We ran r2SCAN+U+rVV10 on Li2CoI4 [I-42m] and found that its unit cell volume is 479.5 Å³ and its number of atoms in the cell is 14.
When CaMg8Zn4 [I4/mmm] is calculated with r²SCAN, the unit cell volume is 525.5 Å³, the number of formula units Z is 2 and the volume per atom is 20.21 Å³.
When MgCd2S2Se [I4mm] is calculated with MACE-MPA-0 (machine-learned potential), the unit cell volume (Z = 2) is 252.4 Å³.
When Ti3Pd4Sn [Pmma] is calculated with r²SCAN, the unit cell volume is 257.0 Å³, the number of atoms in the cell is 16 and the volume per atom is 16.06 Å³.
We ran r²SCAN on θ-Al2O3 and found that its unit cell volume (20 atoms) is 187.3 Å³.
We ran PET-OMAD-S (machine-learned potential) on Sc10Sb5As3Se2 [Pm] and found that its unit cell volume (20 atoms) is 442.8 Å³.
We ran r²SCAN on Re3H [R-3c, rhombohedral] and found that its unit cell volume (hexagonal axes) is 274.8 Å³, its number of atoms in the cell is 24 and its volume per atom is 11.45 Å³.
When Cs2Mg2SnTe4 [C2/m] is calculated with LDA, the unit cell volume is 646.0 Å³ and the number of atoms in the cell is 18.
We ran GGA-PBE on NbAg3 [Pm-3m, cubic] and found that its unit cell volume is 73.12 Å³ and its number of formula units Z is 1.
When RbLiTeO3 [R3, rhombohedral] is calculated with GGA-PBE, the unit cell volume (hexagonal axes) is 411.5 Å³ and the number of formula units Z is 3.
When Ag3BrI2 [P-3m1, trigonal] is calculated with GGA-PBE, the unit cell volume is 167.1 Å³ and the number of formula units Z is 1.
We ran r²SCAN on WMoN [I-4m2, tetragonal] and found that its unit cell volume (12 atoms) is 144.6 Å³ and its volume per atom is 12.05 Å³.
When Mg2Pb [Fm-3m] is calculated with GGA-PBE, the unit cell volume is 328.8 Å³ and the number of formula units Z is 4.
We ran PET-OMat-S (machine-learned potential) on Zr2PdNi [P4/mmm, tetragonal] and found that its unit cell volume (4 atoms) is 70.27 Å³.
When famatinite (Cu3SbS4) is calculated with BLYP, the unit cell volume is 350.1 Å³ and the number of formula units Z is 2.
We ran PET-OMATPES (a learned potential that was trained on r2SCAN), at its own relaxed structure and not DFT's on Th7Rh3 [P63mc, hexagonal] and found that its unit cell volume is 547.0 Å³ and its number of formula units Z is 2.
When Mo3Pd [Pm-3n, cubic] is calculated with r²SCAN, the unit cell volume is 122.9 Å³ and the number of formula units Z is 2.
When GdAuAl2 [Cmcm, orthorhombic] is calculated with r²SCAN, the unit cell volume is 313.4 Å³ and the number of atoms in the cell is 16.
We ran r²SCAN on Y4Pd3Al16 [P4/mmm, tetragonal] and found that its unit cell volume is 422.5 Å³ and its number of formula units Z is 1.
We ran r2SCAN+rVV10 on MgPdBi2 [Amm2] and found that its unit cell volume is 185.4 Å³ and its number of atoms in the cell is 8.
We ran r²SCAN on KRb4AuO2Te [P4/mmm, tetragonal] and found that its unit cell volume (9 atoms) is 298.3 Å³ and its volume per atom is 33.14 Å³.
When HfNbB3 [Cmcm, orthorhombic] is calculated with r2SCAN+rVV10, the unit cell volume is 208.8 Å³ and the number of formula units Z is 4.
We ran HSEsol on marcasite-type OsP2 and found that its unit cell volume is 85.86 Å³ and its number of formula units Z is 2.
We ran r²SCAN on Sc3Rh2PdGa3 [P-62m, hexagonal] and found that its unit cell volume is 151.4 Å³, its number of atoms in the cell is 9 and its volume per atom is 16.82 Å³.